DFT results

r2SCAN+rVV10 run on I4/mcm Cr5B3(101) on P6422 TaSi2(0001) finished: ideal work of separation = 4.91 J/m^2, shortest interatomic distance across the interface = 2.08 angstrom, interfacial contact potential = 0.266 eV
r2SCAN+rVV10 run on Ag (001)/HfO2 (110) (polar orthorhombic hafnia structure) (remark: this method failed a lab check: a work of adhesion's change between two substrates) finished: ideal work of separation = 1.05 J/m^2, W_adh (upper limit 2 × metal surface energy) = 1.05 J/m^2, θc = 101 °
r2SCAN+rVV10 run on Pm-3m RbCaF3(110) on Imma Zn2SnO4(100) [spinel (110)], fit 2 finished: ideal work of separation = 1.64 J/m^2, shortest interatomic distance across the interface = 1.99 angstrom, interface dipole potential step ΔV = -1.04 eV
r2SCAN+rVV10 run on cubic Sc3InN (100)/bcc Mo (100) interface finished: ideal work of separation = 4.99 J/m^2, shortest interatomic distance across the interface = 2.16 angstrom, interfacial contact potential = -0.659 eV
r2SCAN+rVV10 run on tetragonal BaWO4 (101)/ferroelectric orthorhombic ZrO2 (100) interface finished: ideal work of separation = 0.637 J/m^2, shortest interatomic distance across the interface = 2.19 angstrom, interface dipole potential step ΔV = -2.08 eV
r2SCAN+rVV10 run on tetragonal CuMnAs (100)/trigonal Ge2Sb2Te5 (0001) interface (remark: this method failed a lab check: work of separation) finished: ideal work of separation = 0.87 J/m^2
r2SCAN+rVV10 run on cubic NaCl (100)/cation-ordered rock-salt Li3NbO4 (100) interface finished: ideal work of separation = 0.356 J/m^2, shortest interatomic distance across the interface = 2.53 angstrom, interface dipole potential step ΔV = 0.316 eV
r2SCAN+rVV10 run on cubic GaAs (110)/cubic AlP (110) interface finished: work of separation W_sep = 1.99 J/m^2, shortest interatomic distance across the interface = 2.36 angstrom, interfacial dipole shift = 0.02 eV
r2SCAN+rVV10 run on orthorhombic PbBi2S4 (001)/cubic CdTe (110) interface finished: ideal work of separation = 0.240 J/m^2, shortest interatomic distance across the interface = 2.75 angstrom, interface dipole potential step ΔV = 0.111 eV
r2SCAN+rVV10 run on CoAl(110) on Zr-ended Zr2SnC(0001) (211 MAX structure) finished: ideal work of separation = 4.26 J/m^2, W_adh (upper limit 2 × metal surface energy) = 4.26 J/m^2, θc = 54 °, separation between the metal and substrate slabs = 2.41 angstrom
r2SCAN+rVV10 run on Sb (0001)/B2O3 (01−11) (trigonal boria structure) (remark: this method failed a lab check: a work of adhesion's change between two substrates) finished: ideal work of separation = 0.18 J/m^2, W_adh (upper limit 2 × metal surface energy) = 0.18 J/m^2, θc = 114 °
r2SCAN+rVV10 run on hexagonal NbSi2 (0001)/cubic TaN (100) interface finished: ideal work of separation = 2.76 J/m^2, shortest interatomic distance across the interface = 2.27 angstrom, interfacial contact potential = 1.03 eV
r2SCAN+rVV10 run on trigonal Ta2C (0001)/trigonal HfS2 (0001) interface (remark: this method failed a lab check: work of separation) finished: ideal work of separation = 1.87 J/m^2
r2SCAN+rVV10 run on Ta(110) on YF3(111) (β-YF3 structure) (remark: this method failed a lab check: a work of adhesion's change between two substrates) finished: ideal work of separation = 0.99 J/m^2, W_adh (upper limit 2 × metal surface energy) = 0.99 J/m^2, θc = 131 °
r2SCAN+rVV10 run on cubic ScPd3 (100)/cubic GaN (100) interface, coincidence cell 2 (remark: this method failed a lab check: work of separation) finished: ideal work of separation = 3.99 J/m^2
r2SCAN+rVV10 run on Au(001) on Sc-ended ScB2(0001) (aluminium diboride structure) finished: ideal work of separation = 4.02 J/m^2, W_adh (upper limit 2 × metal surface energy) = 2.79 J/m^2, θc = 0 °, separation between the metal and substrate slabs = 2.25 angstrom